Formula & Space group & Functional & Result \\
\hline
Pd$_{14}$PtZn & P4/mmm, #123 & r2SCAN & conventional cell volume 237.9 Å³; number of formula units Z 1 \\
V4InC3 & P63/mmc & PBEsol & conventional cell volume 172.5 Å³; number of atoms in the cell 16; volume per atom 10.78 Å³ \\
SrMgFe$_{2}$ & Cmmm, #65 & r2SCAN & conventional cell volume (Z = 12) 1138 Å³ \\
β″-MgAl$_{3}$ & - & r2SCAN & conventional cell volume 69.08 Å³; number of atoms in the cell 4; volume per atom 17.27 Å³ \\
Ti$_{4}$VC$_{4}$ & C2/m, #12 & r2SCAN & conventional cell volume 196.7 Å³; number of formula units Z 2 \\
Cs4SnPbCl12 & P4/mmm & PET-MAD-S 1.6 (machine-learned potential) & conventional cell volume (18 atoms) 579.3 Å³ \\
MgCu$_{4}$S$_{3}$Te$_{2}$ & R3m, #160 & HSE06 & conventional cell volume (hexagonal axes) 640.2 Å³; number of formula units Z 3; volume per atom 21.34 Å³ \\
Ta$_{2}$Nb & P$\bar{3}$m1, #164 & r2SCAN & conventional cell volume 54.12 Å³; number of atoms in the cell 3 \\
Ta$_{3}$B$_{4}$ & Immm, #71 & PBEsol & conventional cell volume 142.7 Å³; number of atoms in the cell 14; volume per atom 10.20 Å³ \\
MnFePtAl & F$\bar{4}$3m, #216 & MS0 & conventional cell volume (16 atoms) 206.9 Å³; volume per atom 12.93 Å³ \\
YNi2Ge & R-3m & r²SCAN-L & conventional cell volume (hexagonal axes, 12 atoms) 198.8 Å³; volume per atom 16.57 Å³ \\
BaInGe & C2/m, #12 & SevenNet-0 (machine-learned potential) & conventional cell volume 370.6 Å³; number of formula units Z 4 \\
OsN$_{4}$F$_{3}$ & Cc, #9 & r2SCAN & conventional cell volume (32 atoms) 498.9 Å³; volume per atom 15.59 Å³ \\
magnesium tungsten oxide (MgWO$_{4}$) & I4$_{1}$/a, #88 & WC & conventional cell volume (Z = 4) 261.0 Å³ \\
HfTeHBr & Cm & MACE-MPA-0+D3(BJ) (machine-learned potential) & conventional cell volume 160.5 Å³; number of formula units Z 2 \\
HfFe$_{2}$Pt$_{5}$ & I4/mmm, #139 & r2SCAN & conventional cell volume 240.8 Å³; number of formula units Z 2 \\